* Cs2TeF7 (space group C2/c, no. 15): r2SCAN Cs 5p electron count per atom (filled states) 6.0, barycentre of the filled part of the Cs 5p band referenced to the valence band edge Ev -6.86 eV, Te 5s electron count per atom (filled states) 1.3, barycentre of the filled part of the Te 5s band referenced to the valence band edge Ev -9.36 eV, Te 5p electron count per atom (filled states) 1.2, barycentre of the filled part of the Te 5p band referenced to the valence band edge Ev -6.77 eV